Formula, Symmetry, System, Theory, Remark, Result
orthorhombic aluminium molybdate, -, "H_i, growth conditions most conducive to defect formation", r²SCAN with HSE06 band edges, -, formation energy at the VBM for charge state +1 -2.22 eV; formation energy at the VBM for charge state 0 1.63 eV; formation energy at the VBM for charge state -1 6.41 eV
Y9In3N2, P-3m1, -, r2SCAN meta-GGA, -, "root mean square atomic displacement (Y, ∥ c, 298 K) 0.091 angstrom; rms displacement of Y perpendicular to c at 298 K 0.090 angstrom; root mean square atomic displacement (In, ∥ c, 298 K) 0.090 angstrom; rms displacement of In perpendicular to c at 298 K 0.090 angstrom; root mean square atomic displacement (N, ∥ c, 298 K) 0.084 angstrom; rms displacement of N perpendicular to c at 298 K 0.082 angstrom"
Cd2Ge2As3P, C2, Co on Ge's site, HSE06 hybrid DFT, -, transition level ε(-/2-) measured from the VBM 0.34 eV; transition level ε(-/2-) measured down from the CBM 0.47 eV
CsSn2Br5, I4/mcm, -, r²SCAN+rVV10, -, hole effective mass m_h* in the (001) plane 2.4 m₀; hole effective mass along the c axis 4.3 m₀
Ca5IrAu2, Pbam, -, r2SCAN meta-GGA, -, worst-axis ρ_0λ 38.6 ×10⁻¹⁶ Ω m²
Ni2CuZn, I4/mmm, -, r2SCAN meta-GGA, -, Ni 3d orbital occupancy per atom 9.0; DOS-weighted average of E − E_F over occupied Ni 3d states -1.47 eV; Cu 3d orbital occupancy per atom 9.8; DOS-weighted average of E − E_F over occupied Cu 3d states -2.95 eV; Zn 3d orbital occupancy per atom 10; DOS-weighted average of E − E_F over occupied Zn 3d states -7.22 eV
film of cubic HgF2(111) on hexagonal MoTe2(0001), -, -, r²SCAN+rVV10, -, W_sep 0.607 J m-2; minimum interfacial distance 2.73 angstrom; interface dipole (ID) 1.23 eV
Nb14MoAl, P4/mmm, -, r2SCAN meta-GGA, -, L* 81; color coordinate a* 5; color parameter b* 3; colour coordinate C* (CIELAB) 5
aluminium diboride, P6/mmm, -, DFT-LDA, -, cell volume per atom 8.3 Å^3/atom
rhombohedral SnSb2Te4(0001)/trigonal SrGeTeO6(11-22) heterojunction, -, -, r²SCAN+rVV10 with HSE06 band edges, -, valence band step from SrGeTeO6 to SnSb2Te4 2.94 eV; conduction band step from SrGeTeO6 to SnSb2Te4 -2.09 eV
Sr3NiRu2O9, P-3m1, -, r²SCAN+U, -, Ni 3d orbital occupancy per atom 8.1; centroid of the occupied Ni 3d PDOS (E_VBM = 0) -3.38 eV; Ru 4d orbital occupancy per atom 5.6; centroid of the occupied Ru 4d PDOS (E_VBM = 0) -4.52 eV; O 2p orbital occupancy per atom 5.1; centroid of the occupied O 2p PDOS (E_VBM = 0) -3.09 eV
cubic perovskite praseodymium orthoaluminate, -, free carriers (electrons), r²SCAN + spin-orbit coupling, -, S at carrier concentration 1e+18 cm⁻³ and T = 900 K -584 μV/K; S at carrier concentration 1e+19 cm⁻³ and T = 900 K -387 μV/K; S at carrier concentration 1e+20 cm⁻³ and T = 900 K -199 μV/K; S at carrier concentration 1e+21 cm⁻³ and T = 900 K -64 μV/K
Zr6Sn2C, Fm-3m, -, r2SCAN meta-GGA, -, L* 75; color coordinate a* 0.00; color parameter b* 2; colour coordinate C* (CIELAB) 2
Sc6Ni5Ga, Cmmm, -, r2SCAN meta-GGA, "metallic, and in good metals electrons carry most of the heat", Pugh ratio (K/G) 2.51; compressional wave velocity 5.59 km s⁻¹; transverse acoustic velocity 2.86 km s⁻¹; mean sound velocity v_m 3.20 km s⁻¹; characteristic Debye temperature Θ 377 K; minimum lattice contribution to the thermal conductivity 0.99 W/m·K
Au2Al2Bi, I4/mmm, -, r2SCAN meta-GGA, -, magnitude of the Bi quadrupole coupling constant 115 MHz; frequency of the uppermost Bi NQR line 19.1 MHz
AlVTe2O8, P2_1/c, -, r²SCAN+rVV10, -, layer exfoliation energy 35.1 meV/Å²; layer exfoliation energy (ΔE_exf) 62 meV atom⁻¹; depth of the monolayer valence band maximum below the vacuum level 7.57 eV; depth of the monolayer conduction band minimum below the vacuum level 4.18 eV